Calculated properties

GGA-PBEsol run on LiRbSe [P4/nmm, no. 129], ε = +2.4% along [100], all other strain components zero finished: strain energy = 1.938 meV/atom, stress along the uniaxial loading direction (positive for tension) = 1.048 GPa
MACE-MPA-0 (machine-learned potential) run on Pd3Si2 [R-3m], +2.4% biaxial strain in the (0001) plane finished: strain energy = 6.534 meV/atom, half-trace of the in-plane stress tensor (compression negative) = 2.782 GPa
PET-OMAD-S (machine-learned potential) run on chalcopyrite ZnSiN2, biaxially strained by +1.2% in the (001) plane finished: strain energy = 2.407 meV/atom, half-trace of the in-plane stress tensor (compression negative) = 3.137 GPa
MACE-MPA-0 (machine-learned potential) run on δ-Ni2Al3, +3% shear deformation between [1-100] and [11-20] finished: strain energy = 3.124 meV/atom, shear stress = 2.405 GPa
PET-OMat-S (machine-learned potential) run on CdZn2HgSSe3 [Cm, no. 8], biaxially strained by -0.75% in the (001) plane finished: strain energy = 0.633 meV/atom, half-trace of the in-plane stress tensor (compression negative) = -0.532 GPa
rVV10 run on graphite (C) [P63/mmc], +3.6% shear strain between [11-20] and [0001] finished: strain energy = 0.162 meV/atom, shear stress = 0.167 GPa
r²SCAN run on Ca2SSe [R-3m, no. 166], biaxially strained by -0.75% in the (0001) plane finished: strain energy = 1.042 meV/atom, half-trace of the in-plane stress tensor (compression negative) = -0.840 GPa
GGA-PBEsol run on CaBaAs2 [P-6m2, no. 187], ε = +2% along [1-100], all other strain components zero finished: strain energy = 2.673 meV/atom, stress along the uniaxial loading direction (positive for tension) = 1.454 GPa